Calculated properties

| crystal | method | remark | Schottky barrier height for electrons [eV] | Schottky barrier height for holes [eV] |
|---|---|---|---|---|
| P4/mmm MnPt(110) on Fm-3m CaF2(110) | r²SCAN+rVV10 with HSE06 band edges | this method failed a lab check: a barrier's change between two metals on one substrate | 3.18 | 6.31 |
| Pb(110) deposited on KLaS2(10-14) | r²SCAN+rVV10 with HSE06 band edges | this method failed a lab check: a barrier's change between two metals on one substrate | 1.06 | 2.39 |